DFT (r2SCAN) run on BaEu(OH)2Cl2 (#156) finished: m_e* (DOS) = 0.27 m_0, electron effective density of states (Nc) at 300 K = 3.6e+18 per cm³, gap to the next-higher conduction band in the same spin channel = 0.65 eV, energy of the opposite-spin conduction band minimum above the CBM = 0.16 eV, effective hole mass for density of states calculations = 19 m_0, effective density of states in the valence band at 300 K = 2e+21 per cm³
DFT (r2SCAN) run on In3AlN4 (#8), at 600 K finished: median free path of the heat carriers = 110 nm, median phonon group velocity (heat-carrying modes) = 2.9 km/s, τ_median of heat-conducting phonons = 36 ps